Calculated properties

BiSiTe3 (#162) was studied in r2SCAN+rVV10, where its average phonon frequency of the Bi atoms equals 70 cm-1, its average phonon frequency of the Si atoms equals 326 cm-1 and its average phonon frequency of the Te atoms equals 95 cm-1.